Pt₃NiAl₄ in R3 / PET-OMat-S (machine-learned potential) / conventional cell volume (hexagonal axes) 342.7 Å³ / number of atoms in the cell 24 / volume per atom 14.28 Å³
ScNbB₄ in P6/mmm / DFT (PBEsol) / unit cell volume (Z = 1) 56.03 Å³
Gd₂Co₂Al in Immm / r2SCAN meta-GGA / unit cell volume (Z = 2) 192.1 Å³ / volume per atom 19.21 Å³
SrLu2Te4 in C2/m / r2SCAN+rVV10 / cell volume 490.7 Å³ / number of atoms in the cell 14 / volume per atom 35.05 Å³
Rb4P2Se9 in C2/c / r2SCAN+rVV10 / volume of the conventional unit cell 1918 Å³ / number of formula units Z 4 / volume per atom 31.97 Å³
CsCl-type AuY / PET-OMat-S (machine-learned potential) / volume of the conventional unit cell 46.80 Å³ / number of atoms in the cell 2 / volume per atom 23.40 Å³
Ti2ZrCN2 in I4mm / PET-OMat-S (machine-learned potential) / unit cell volume (12 atoms) 129.5 Å³
Sr₁₀V₆O₂₅ in P-6 / r2SCAN meta-GGA / conventional cell volume (Z = 1) 653.5 Å³
Nb₂Ru₅GaSi₂ in P4/mbm / r2SCAN meta-GGA / volume of the unit cell (Z = 2) 286.4 Å³
Ti₃Ge in I4/mmm / DFT (PBEsol) / conventional cell volume (Z = 2) 125.1 Å³
Li2MgSi in F-43m / DFT (PBE) / unit-cell volume (Z = 4) 258.7 Å³
NaLaTi₂O₆ in R3 / optB88-vdW / volume of the unit cell (hexagonal axes) 352.8 Å³ / number of formula units Z 3 / volume per atom 11.76 Å³
VNbCN in P4/mmm / PET-OMAD-S (machine-learned potential) / unit cell volume (4 atoms) 39.04 Å³
KAlSiO₄ in R3 / r2SCAN meta-GGA / volume of the unit cell (hexagonal axes, Z = 3) 321.1 Å³
EuAg₄Sn in F-43m / DFT (PBEsol) / volume of the conventional unit cell (Z = 4) 484.7 Å³ / volume per atom 20.19 Å³
Ba₄HfRu₃O₁₂ in R-3m / r2SCAN meta-GGA / cell volume V (hexagonal axes) 837.5 Å³ / number of atoms in the cell 60